Sr₃P₂O₈(01-15)/CaCl₂(100) interface by r2SCAN+rVV10 with HSE06 band edges -> valence band offset Ev(film) − Ev(substrate) 0.148 eV, conduction band offset Ec(film) − Ec(substrate) 0.637 eV
tetragonal GeO₂(101)/Ba₂TiSi₂O₈(100) interface by r2SCAN+rVV10 with HSE06 band edges -> valence band offset Ev(film) − Ev(substrate) 1.06 eV, conduction band offset Ec(film) − Ec(substrate) -1.06 eV
SnO(001)/KErTe₂(0001) interface by r2SCAN+rVV10 with HSE06 band edges (remark: 4f levels left out) -> valence band offset Ev(film) − Ev(substrate) -0.730 eV, conduction band offset Ec(film) − Ec(substrate) -2.13 eV
Si(110)/ZnSiAs₂(110) interface by DFT-HSE06 (remark: not checked against measurements) -> valence band offset Ev(film) − Ev(substrate) 0.07 eV, conduction band offset Ec(film) − Ec(substrate) -0.49 eV
cubic GaN(110)/CuCl(110) interface by r2SCAN+rVV10 with HSE06 band edges -> valence band offset Ev(film) − Ev(substrate) -1.24 eV, conduction band offset Ec(film) − Ec(substrate) -0.596 eV
BeTe(110)/ZnSiAs₂(110) interface by r2SCAN+rVV10 with dielectric-dependent hybrid r2SCAN band edges (remark: not checked against measurements) -> valence band offset Ev(film) − Ev(substrate) -0.22 eV, conduction band offset Ec(film) − Ec(substrate) 0.73 eV
GeSe(100)/CdAs₂(110) interface by r2SCAN+rVV10 with HSE06 band edges -> valence band offset Ev(film) − Ev(substrate) 0.100 eV, conduction band offset Ec(film) − Ec(substrate) 0.523 eV
tetragonal PbTiO₃(100)/MgB₄(100) interface by r2SCAN+rVV10 with HSE06 band edges -> valence band offset Ev(film) − Ev(substrate) -3.20 eV, conduction band offset Ec(film) − Ec(substrate) -1.02 eV
SiO₂(101) [P4₁2₁2]/hexagonal MoS₂(0001) interface by r2SCAN+rVV10 with HSE06 band edges -> valence band offset Ev(film) − Ev(substrate) -3.77 eV, conduction band offset Ec(film) − Ec(substrate) 2.34 eV
PrAlO₃(11-20)/CuInS₂(110) interface, lattice match 2 by r2SCAN+rVV10 with HSE06 band edges (remark: 4f levels left out) -> valence band offset Ev(film) − Ev(substrate) -2.50 eV, conduction band offset Ec(film) − Ec(substrate) 1.75 eV
ScAlN₂(110) [wurtzite (10-10)]/Ge(110) interface by r2SCAN+rVV10 with HSE06 band edges -> valence band offset Ev(film) − Ev(substrate) -2.53 eV, conduction band offset Ec(film) − Ec(substrate) 1.01 eV
F-43m GaSb(110) on I4/mmm OsAl2(101), fit 2 by r2SCAN+rVV10 with HSE06 band edges -> valence band offset Ev(film) − Ev(substrate) -0.220 eV, conduction band offset Ec(film) − Ec(substrate) -0.640 eV